Computed values

When tetragonal Sc3Sn (I4/mmm) is calculated with DFT (r2SCAN), the DOS at the Fermi level is 0.95 per eV per atom.
When tetragonal Mo2Ru5AlB2 (P4/mbm) is calculated with DFT (r2SCAN), the DOS at the Fermi level is 0.24 per eV per atom.
When tetragonal BaYMn2S5 (P4/mmm) is calculated with DFT (r2SCAN), the DOS at the Fermi level is 0.091 per eV per atom.
When tetragonal TaAgZn2 (P4/mmm) is calculated with DFT (r2SCAN), the DOS at the Fermi level is 0.32 per eV per atom.
We ran DFT (r2SCAN) on Mo4ZnGeC2 (P-6m2) and found that its DOS at the Fermi level is 0.45 per eV per atom.
We ran DFT (r2SCAN) on Hf3TiN4 (Pm-3m) and found that its DOS at the Fermi level is 0.35 per eV per atom.
We ran r2SCAN+rVV10 on triclinic C2H12FeN10O6 (P-1) and found that its DOS at the Fermi level is 0.053 per eV per atom.
We ran DFT (r2SCAN) on rhombohedral Li2BaAl2Ge2 (R-3m) and found that its DOS at the Fermi level is 0.14 per eV per atom.
We ran DFT (r2SCAN) on tetragonal ZrTaV2Ge2 (P4mm) and found that its DOS at the Fermi level is 0.42 per eV per atom.
We ran DFT (r2SCAN) on tetragonal La2Ni4GaP3 (P-4m2) and found that its DOS at the Fermi level is 0.49 per eV per atom.
When tetragonal Ca2MgGe2 (P4/mbm) is calculated with DFT (r2SCAN), the DOS at the Fermi level is 0.40 per eV per atom.
We ran DFT (r2SCAN) on MnIr3Zn2 (Cmmm) and found that its DOS at the Fermi level is 0.53 per eV per atom.
When hexagonal Ti6SiSb2 (P-62m) is calculated with DFT (r2SCAN), the DOS at the Fermi level is 0.41 per eV per atom.
We ran DFT (r2SCAN) on tetragonal MnPd5Al (P4/mmm) and found that its DOS at the Fermi level is 0.38 per eV per atom.
We ran DFT (r2SCAN) on alpha-TiPt and found that its DOS at the Fermi level is 0.75 per eV per atom.
We ran DFT (r2SCAN) on monoclinic Au5Ga (P21/m) and found that its DOS at the Fermi level is 0.25 per eV per atom.
When tetragonal Au12In3Al (P4/mmm) is calculated with DFT (r2SCAN), the DOS at the Fermi level is 0.31 per eV per atom.
When tetragonal SrV2As2 (I4/mmm) is calculated with DFT (r2SCAN), the DOS at the Fermi level is 0.42 per eV per atom.
We ran DFT (r2SCAN) on Sc4PdZn2Al (R-3m) and found that its DOS at the Fermi level is 0.54 per eV per atom.
When monoclinic AgTe5 (Cm) is calculated with r2SCAN+rVV10, the DOS at the Fermi level is 0.38 per eV per atom.
We ran DFT (r2SCAN) on Ni3Cu2Ga8 (Cmmm) and found that its DOS at the Fermi level is 0.35 per eV per atom.
When rhombohedral Ca2Ir3Al (R-3m) is calculated with DFT (r2SCAN), the DOS at the Fermi level is 0.62 per eV per atom.
When monoclinic NiPd2Sn4 (C2/m) is calculated with DFT (r2SCAN), the DOS at the Fermi level is 0.40 per eV per atom.
When hexagonal SmNiAs (P-6m2) is calculated with DFT (r2SCAN), the DOS at the Fermi level is 0.55 per eV per atom.